Calculated properties

Task: estimate the r²SCAN result for trigonal ZnIr3Sc2 [No. 164].
Answer: unscreened free-carrier plasma energy ħω_p 5.95 eV, position of the lowest plasmon resonance 13.26 eV, localized surface plasmon resonance quality factor −ε1/ε2 at 633 nm 0.28, total solar absorptance of an opaque surface 41 %, luminous transmittance of a 10 nm thick film 29 % and width of the energy range where the principal components of Re ε differ in sign 0.00 eV

Q: What does r²SCAN give for orthorhombic ZrY3N4 [No. 65]?
A: The unscreened free-carrier plasma energy ħω_p is 4.80 eV, the minimum unscreened ħω_p over polarizations is 4.68 eV, the position of the lowest plasmon resonance is 1.78 eV, the width of the transparent region above the plasmon frequency is 0.74 eV, the total solar absorptance of an opaque surface is 51 % and the luminous transmittance of a 10 nm thick film is 92 %.

Task: estimate the r²SCAN result for MgZn2-type Re2Lu.
Answer: unscreened free-carrier plasma energy ħω_p 4.23 eV, minimum unscreened ħω_p over polarizations 3.98 eV, position of the lowest plasmon resonance 20.88 eV, localized surface plasmon resonance quality factor −ε1/ε2 at 633 nm 0.13, total solar absorptance of an opaque surface 37 % and luminous transmittance of a 10 nm thick film 17 %

Q: What does r²SCAN give for orthorhombic Cd3Dy [No. 63]?
A: The unscreened free-carrier plasma energy ħω_p is 4.69 eV, the minimum unscreened ħω_p over polarizations is 3.98 eV, the position of the lowest plasmon resonance is 10.56 eV, the localized surface plasmon resonance quality factor −ε1/ε2 at 633 nm is 0.52, the total solar absorptance of an opaque surface is 36 % and the luminous transmittance of a 10 nm thick film is 30 %.

Q: What does r²SCAN give for tetragonal Al3Cr [No. 139]?
A: The unscreened free-carrier plasma energy ħω_p is 4.32 eV, the minimum unscreened ħω_p over polarizations is 3.14 eV, the position of the lowest plasmon resonance is 17.17 eV, the total solar absorptance of an opaque surface is 42 %, the luminous transmittance of a 10 nm thick film is 16 % and the width of the energy range where the principal components of Re ε differ in sign is 0.00 eV.

Q: What does r²SCAN give for hexagonal InHfPt2 [No. 194]?
A: The unscreened free-carrier plasma energy ħω_p is 4.53 eV, the minimum unscreened ħω_p over polarizations is 3.44 eV, the position of the lowest plasmon resonance is 13.16 eV, the total solar absorptance of an opaque surface is 51 %, the luminous transmittance of a 10 nm thick film is 41 % and the width of the energy range where the principal components of Re ε differ in sign is 0.00 eV.

Q: What does r2SCAN+rVV10 give for La8AsP3S4 [R-3m]?
A: The unscreened free-carrier plasma energy ħω_p is 4.15 eV, the position of the lowest plasmon resonance is 1.56 eV, the width of the transparent region above the plasmon frequency is 0.51 eV, the total solar absorptance of an opaque surface is 55 %, the luminous transmittance of a 10 nm thick film is 72 % and the width of the energy range where the principal components of Re ε differ in sign is 0.00 eV.

Task: estimate the r²SCAN result for hexagonal BiInPt2 [No. 187].
Answer: unscreened free-carrier plasma energy ħω_p 6.28 eV, minimum unscreened ħω_p over polarizations 4.60 eV, position of the lowest plasmon resonance 12.02 eV, localized surface plasmon resonance quality factor −ε1/ε2 at 633 nm 0.33, total solar absorptance of an opaque surface 37 % and luminous transmittance of a 10 nm thick film 21 %